Task: estimate the r²SCAN result for a (101)-oriented surface of BiAl2S4 [P4/nnc] (top layer half a plane of S, then half a plane of Al, half a plane of S, S, Al, S and Bi).
Answer: calculated gap at face 2.46 eV

Q: What does r²SCAN give for a (010)-oriented surface of Ca3InN3 [Cmcm] (top layer In, then Ca2N3)?
A: The calculated gap at face is 0.42 eV.